{"compound": "Zn3TeSe2", "space_group": "Cc", "method": "DFT-r2SCAN", "NLO coefficient d_powder [pm/V]": 25.7, "maximum SHG coefficient d for parallel pump and harmonic polarizations [pm/V]": 35.3, "Miller coefficient [pm/V]": 0.122}
{"compound": "tetragonal ordered Hf0.5Zr0.5SiO4", "space_group": "I-4m2, #119", "method": "DFT-r2SCAN", "NLO coefficient d_powder [pm/V]": 0.04, "maximum SHG coefficient d for parallel pump and harmonic polarizations [pm/V]": 0.06, "Miller coefficient [pm/V]": 0.002}
{"compound": "monoclinic Ga2TiO5", "space_group": "P21, #4", "method": "DFT-r2SCAN", "NLO coefficient d_powder [pm/V]": 1.31, "maximum SHG coefficient d for parallel pump and harmonic polarizations [pm/V]": 1.74, "Miller coefficient [pm/V]": 0.036}
{"compound": "monoclinic AgAlSeS", "space_group": "Cc, #9", "method": "DFT-r2SCAN", "NLO coefficient d_powder [pm/V]": 6.04, "maximum SHG coefficient d for parallel pump and harmonic polarizations [pm/V]": 10.9, "Miller coefficient [pm/V]": 0.059}